Calculated properties

Formula, Space group, lab value, Method, Remark, Result
elpasolite ErNaRb₂F₆, -, -, DFT-r2SCAN, 4f levels left out, pressure derivative of the band gap 124 meV/GPa; calculated volume deformation potential of the band gap aV -5.21 eV; calculated slope of the minimum direct gap vs. ln(V/V0) -5.21 eV; bulk modulus B 42.2 GPa
CrAgBaSe₃, No. 11, -, DFT-r2SCAN, -, pressure derivative of the band gap 23.4 meV/GPa; calculated volume deformation potential of the band gap aV -1.18 eV; calculated slope of the minimum direct gap vs. ln(V/V0) -1.18 eV; d ln M/d ln V 0.37; bulk modulus B 50.5 GPa
CdMoTeO6, P-421m, -, r²SCAN+rVV10, -, pressure derivative of the band gap -48.0 meV/GPa; calculated volume deformation potential of the band gap aV 3.09 eV; calculated slope of the minimum direct gap vs. ln(V/V0) 2.61 eV; bulk modulus B 64.3 GPa
CrInZnS₄, No. 74, -, DFT-r2SCAN, -, pressure derivative of the band gap 3.7 meV/GPa; calculated volume deformation potential of the band gap aV -0.32 eV; d ln M/d ln V 0.38; bulk modulus B 85.0 GPa
MnNi₃Mg₃O₈, No. 166, -, r²SCAN+U, -, pressure derivative of the band gap -3.4 meV/GPa; calculated volume deformation potential of the band gap aV 0.57 eV; calculated slope of the minimum direct gap vs. ln(V/V0) 0.33 eV; d ln M/d ln V 0.14; bulk modulus B 168 GPa
Ba2TiVS6, P-3m1, -, DFT-r2SCAN, -, pressure derivative of the band gap -17.1 meV/GPa; calculated volume deformation potential of the band gap aV 0.86 eV; calculated slope of the minimum direct gap vs. ln(V/V0) 0.76 eV; d ln M/d ln V 1.17; bulk modulus B 50.1 GPa
KAl3(SO4)2(OH)6, R-3m, -, DFT-r2SCAN, -, pressure derivative of the band gap 101 meV/GPa; calculated volume deformation potential of the band gap aV -5.57 eV; calculated slope of the minimum direct gap vs. ln(V/V0) -5.43 eV; bulk modulus B 55.4 GPa
LaAgO2, R-3m, -, DFT-r2SCAN, -, pressure derivative of the band gap 29.9 meV/GPa; calculated volume deformation potential of the band gap aV -2.94 eV; calculated slope of the minimum direct gap vs. ln(V/V0) 0.95 eV; bulk modulus B 98.4 GPa
C12H12Br2CdN2O2, P-1, -, r²SCAN+rVV10, -, pressure derivative of the band gap -178 meV/GPa; calculated volume deformation potential of the band gap aV 3.49 eV; calculated slope of the minimum direct gap vs. ln(V/V0) 2.96 eV; bulk modulus B 19.6 GPa
C₆H₁₁NO, No. 15, -, r²SCAN+rVV10, -, pressure derivative of the band gap -86.8 meV/GPa; calculated volume deformation potential of the band gap aV 0.98 eV; calculated slope of the minimum direct gap vs. ln(V/V0) 0.82 eV; bulk modulus B 11.3 GPa
LaAu₂S₄O₁₆, No. 12, -, DFT-r2SCAN, -, pressure derivative of the band gap -5.5 meV/GPa; calculated volume deformation potential of the band gap aV 0.15 eV; calculated slope of the minimum direct gap vs. ln(V/V0) 0.08 eV; d ln M/d ln V 0.04; bulk modulus B 27.5 GPa
IrCdRbCl₆, No. 149, -, r²SCAN+rVV10, -, pressure derivative of the band gap -4.3 meV/GPa; calculated volume deformation potential of the band gap aV 0.08 eV; calculated slope of the minimum direct gap vs. ln(V/V0) -0.19 eV; bulk modulus B 19.3 GPa
Gd3NiAlS7, P63, -, DFT-r2SCAN, -, pressure derivative of the band gap -23.0 meV/GPa; calculated volume deformation potential of the band gap aV 1.52 eV; calculated slope of the minimum direct gap vs. ln(V/V0) 1.09 eV; d ln M/d ln V 0.03; bulk modulus B 66.0 GPa
YNaSe₂, No. 166, -, r²SCAN+rVV10, -, pressure derivative of the band gap -50.0 meV/GPa; calculated volume deformation potential of the band gap aV 2.16 eV; calculated slope of the minimum direct gap vs. ln(V/V0) 1.15 eV; bulk modulus B 43.1 GPa
Fe₂(TeO₃)₃ (iron(III) tellurite), No. 62, -, r²SCAN+U, -, pressure derivative of the band gap 1.5 meV/GPa; calculated volume deformation potential of the band gap aV -0.07 eV; calculated slope of the minimum direct gap vs. ln(V/V0) 0.06 eV; d ln M/d ln V 0.00; bulk modulus B 44.8 GPa
h-indium manganite, No. 185, -, r²SCAN+U, -, pressure derivative of the band gap 7.6 meV/GPa; calculated volume deformation potential of the band gap aV -1.39 eV; calculated slope of the minimum direct gap vs. ln(V/V0) -1.39 eV; d ln M/d ln V 0.33; bulk modulus B 184 GPa
NaLiB₄O₇ (lithium sodium tetraborate), No. 43, -, DFT-r2SCAN, -, pressure derivative of the band gap 109 meV/GPa; calculated volume deformation potential of the band gap aV -7.01 eV; calculated slope of the minimum direct gap vs. ln(V/V0) -7.01 eV; bulk modulus B 64.1 GPa
N₂H₈P₂O₆F₂, No. 15, -, r²SCAN+rVV10, -, pressure derivative of the band gap 77.5 meV/GPa; calculated volume deformation potential of the band gap aV -2.38 eV; calculated slope of the minimum direct gap vs. ln(V/V0) -2.84 eV; bulk modulus B 30.7 GPa
C₆H₈K₂O₈, No. 14, -, r²SCAN+rVV10, -, pressure derivative of the band gap 1.5 meV/GPa; calculated volume deformation potential of the band gap aV -0.04 eV; calculated slope of the minimum direct gap vs. ln(V/V0) 0.10 eV; bulk modulus B 28.0 GPa
ZnSi23, Pm-3n, -, DFT-r2SCAN, -, pressure derivative of the band gap -35.9 meV/GPa; calculated volume deformation potential of the band gap aV 2.96 eV; calculated slope of the minimum direct gap vs. ln(V/V0) 2.71 eV; bulk modulus B 82.3 GPa
BaCuCmTe3, Cmcm, -, r²SCAN+rVV10, -, pressure derivative of the band gap -57.1 meV/GPa; calculated volume deformation potential of the band gap aV 2.28 eV; calculated slope of the minimum direct gap vs. ln(V/V0) 1.06 eV; d ln M/d ln V 0.02; bulk modulus B 40.0 GPa
SrGeV₂O₈, No. 147, -, DFT-r2SCAN, -, pressure derivative of the band gap -24.4 meV/GPa; calculated volume deformation potential of the band gap aV 0.78 eV; calculated slope of the minimum direct gap vs. ln(V/V0) -1.92 eV; bulk modulus B 32.2 GPa
Al₂La₆SiS₁₄, No. 143, -, DFT-r2SCAN, -, pressure derivative of the band gap -30.0 meV/GPa; calculated volume deformation potential of the band gap aV 1.85 eV; calculated slope of the minimum direct gap vs. ln(V/V0) 0.78 eV; bulk modulus B 61.8 GPa
Mn₂SO₆H₂, No. 15, -, r²SCAN+U, -, pressure derivative of the band gap 1.2 meV/GPa; calculated volume deformation potential of the band gap aV -0.10 eV; calculated slope of the minimum direct gap vs. ln(V/V0) -0.29 eV; d ln M/d ln V 0.07; bulk modulus B 78.9 GPa
Bi₂Au₃K₂Cs, No. 166, -, r²SCAN+rVV10, -, pressure derivative of the band gap -102 meV/GPa; calculated volume deformation potential of the band gap aV 2.30 eV; bulk modulus B 22.5 GPa
rock-salt sodium fluoride, -, bulk modulus = 46.5 GPa (ultrasonic), DFT-r2SCAN, -, pressure derivative of the band gap 106 meV/GPa; calculated volume deformation potential of the band gap aV -5.80 eV; calculated slope of the minimum direct gap vs. ln(V/V0) -5.80 eV; bulk modulus B 54.5 GPa
RuMgTeO₆, No. 102, -, DFT-r2SCAN, -, pressure derivative of the band gap 0.0 meV/GPa; calculated volume deformation potential of the band gap aV 0.00 eV; calculated slope of the minimum direct gap vs. ln(V/V0) -0.14 eV; d ln M/d ln V 0.22; bulk modulus B 195 GPa
VTaAlO₆, No. 102, -, r²SCAN+U, -, pressure derivative of the band gap 0.0 meV/GPa; calculated volume deformation potential of the band gap aV 0.00 eV; calculated slope of the minimum direct gap vs. ln(V/V0) 0.01 eV; d ln M/d ln V 0.46; bulk modulus B 247 GPa
MoAg₂O₅, No. 15, -, DFT-r2SCAN, -, pressure derivative of the band gap -11.8 meV/GPa; calculated volume deformation potential of the band gap aV 0.56 eV; calculated slope of the minimum direct gap vs. ln(V/V0) 0.19 eV; d ln M/d ln V -0.45; bulk modulus B 47.2 GPa
IrRhCaO₆, No. 163, -, DFT-r2SCAN, -, pressure derivative of the band gap -13.2 meV/GPa; calculated volume deformation potential of the band gap aV 1.28 eV; calculated slope of the minimum direct gap vs. ln(V/V0) 0.75 eV; d ln M/d ln V 0.37; bulk modulus B 97.4 GPa
Mo₂PaCaO₈, No. 82, -, r²SCAN+U, -, pressure derivative of the band gap -14.0 meV/GPa; calculated volume deformation potential of the band gap aV 1.50 eV; calculated slope of the minimum direct gap vs. ln(V/V0) 1.53 eV; d ln M/d ln V 0.03; bulk modulus B 107 GPa
V₃SbP₄O₁₆, No. 6, -, r²SCAN+U, -, pressure derivative of the band gap -11.4 meV/GPa; calculated volume deformation potential of the band gap aV 0.64 eV; calculated slope of the minimum direct gap vs. ln(V/V0) 0.04 eV; d ln M/d ln V 0.05; bulk modulus B 56.2 GPa